DFT results

InAlBAs3 (P3m1), P3m1 order with 50% unlike pairs
functional: LDA
remark: doubtful: it includes the strain energy of another functional's geometry
relative energy vs. the P3m1 ordering with 33% heteroatomic pairs: -42.43 meV per atom